Computed values

* YbCdGe (space group P-62m), electrons: r2SCAN with spin–orbit coupling (remark: The undoped crystal's own electrons and holes change the coefficient by 10 μV/K or more up to 10²⁰ per cm³ at 300 K, up to 10²¹ at 600 K and up to 10²¹ at 900 K, and the second set's often at heavier doping and lower temperature too. Those values hang on the overlap, and on giving electrons and holes the same relaxation time. r2SCAN can close a real gap) S at carrier concentration 1e+18 cm⁻³ and T = 300 K -109 μV K⁻¹, S at carrier concentration 1e+19 cm⁻³ and T = 300 K -109 μV K⁻¹, S at carrier concentration 1e+20 cm⁻³ and T = 300 K -113 μV K⁻¹, S at carrier concentration 1e+21 cm⁻³ and T = 300 K -98 μV K⁻¹
* rhombohedral AlSiP (space group R3m), electrons: HSE06 with spin–orbit coupling S at carrier concentration 1e+18 cm⁻³ and T = 300 K -552 μV K⁻¹, S at carrier concentration 1e+19 cm⁻³ and T = 300 K -356 μV K⁻¹, S at carrier concentration 1e+20 cm⁻³ and T = 300 K -173 μV K⁻¹, S at carrier concentration 1e+21 cm⁻³ and T = 300 K -44 μV K⁻¹
* rhombohedral Sr<sub>6</sub>CaSn(BO<sub>3</sub>)<sub>6</sub> (space group R-3), electrons: HSE06 with spin–orbit coupling S at carrier concentration 1e+18 cm⁻³ and T = 300 K -435 μV K⁻¹, S at carrier concentration 1e+19 cm⁻³ and T = 300 K -242 μV K⁻¹, S at carrier concentration 1e+20 cm⁻³ and T = 300 K -86 μV K⁻¹, S at carrier concentration 1e+21 cm⁻³ and T = 300 K -17 μV K⁻¹
* KAlTe2 (space group I4/mcm), electrons: r2SCAN with spin–orbit coupling S at carrier concentration 1e+18 cm⁻³ and T = 300 K -360 μV K⁻¹, S at carrier concentration 1e+19 cm⁻³ and T = 300 K -175 μV K⁻¹, S at carrier concentration 1e+20 cm⁻³ and T = 300 K -55 μV K⁻¹
* orthorhombic LiLa<sub>4</sub>CuO<sub>8</sub> (space group Cmmm), holes: r2SCAN with spin–orbit coupling (remark: The undoped crystal's own electrons and holes change the coefficient by 10 μV/K or more up to 10¹⁹ per cm³ at 900 K, and the second set's often at heavier doping and lower temperature too. Those values hang on the gap, and on giving electrons and holes the same relaxation time. r2SCAN usually makes a gap too narrow. HSE06 gives these bands a gap of 2.64 eV) S at carrier concentration 1e+18 cm⁻³ and T = 300 K 674 μV K⁻¹, S at carrier concentration 1e+19 cm⁻³ and T = 300 K 476 μV K⁻¹, S at carrier concentration 1e+20 cm⁻³ and T = 300 K 279 μV K⁻¹, S at carrier concentration 1e+21 cm⁻³ and T = 300 K 95 μV K⁻¹
* rhombohedral ZnAl<sub>10</sub>O<sub>16</sub> (space group R3m), electrons: r2SCAN with spin–orbit coupling S at carrier concentration 1e+18 cm⁻³ and T = 300 K -378 μV K⁻¹, S at carrier concentration 1e+19 cm⁻³ and T = 300 K -190 μV K⁻¹, S at carrier concentration 1e+20 cm⁻³ and T = 300 K -57 μV K⁻¹
* tetragonal SrLaMgNbO<sub>6</sub> (space group I-4), holes: r2SCAN with spin–orbit coupling S at carrier concentration 1e+18 cm⁻³ and T = 300 K 717 μV K⁻¹, S at carrier concentration 1e+19 cm⁻³ and T = 300 K 519 μV K⁻¹, S at carrier concentration 1e+20 cm⁻³ and T = 300 K 326 μV K⁻¹, S at carrier concentration 1e+21 cm⁻³ and T = 300 K 160 μV K⁻¹
* tetragonal AgZn<sub>2</sub>AlS<sub>4</sub> (space group I-42m), electrons: r2SCAN with spin–orbit coupling S at carrier concentration 1e+18 cm⁻³ and T = 300 K -301 μV K⁻¹, S at carrier concentration 1e+19 cm⁻³ and T = 300 K -126 μV K⁻¹, S at carrier concentration 1e+20 cm⁻³ and T = 300 K -34 μV K⁻¹